Computed values

We ran r²SCAN+rVV10 on tetragonal HfO2(001) (distorted by relaxation) on a hexagonal Ru(10-11) substrate (remark: an idealized interface; this method failed its lab check) and found that its clamped-ion inverse interface capacitance is -0.4 m²/F and its extra SiO₂-equivalent thickness with electronic screening only is -0.1 angstrom.
When monoclinic HfZrO4(001) on a cubic Ta(100) substrate is calculated with r²SCAN+rVV10 (remark: an idealized interface; this method failed its lab check), the clamped-ion inverse interface capacitance is -2.0 m²/F and the extra SiO₂-equivalent thickness with electronic screening only is -0.7 angstrom.